Computed values

r2SCAN run on intermetallic Sr3NiGa10 (Pmmm) finished: V_zz(Ni) = -1.73 ×10²¹ V/m², η of the EFG at Ni = 0.04, Ni quadrupolar coupling magnitude = 6.76 MHz, maximum nickel nuclear quadrupole resonance (NQR) frequency = 3.38 MHz
r²SCAN+rVV10 run on NaInHfCl6 (P-31c) finished: V_zz(Na) = 0.21 ×10²¹ V/m², η of the EFG at Na = 0.00, Na quadrupolar coupling magnitude = 0.524 MHz, maximum sodium nuclear quadrupole resonance (NQR) frequency = 0.262 MHz, V_zz(In) = 0.111 ×10²¹ V/m², η of the EFG at In = 0.00
r2SCAN run on La2MnPt7P3 (I-4m2) finished: V_zz(La) = 4.96 ×10²¹ V/m², η of the EFG at La = 0.14, La quadrupolar coupling magnitude = 24.7 MHz, maximum lanthanum nuclear quadrupole resonance (NQR) frequency = 5.28 MHz, V_zz(Mn) = -0.19 ×10²¹ V/m², η of the EFG at Mn = 0.62
r²SCAN+rVV10 run on Hg3Te2Se (Imm2) finished: V_zz(Te) = -2.17 ×10²¹ V/m², η of the EFG at Te = 0.70, V_zz(Se) = 2.17 ×10²¹ V/m², η of the EFG at Se = 0.98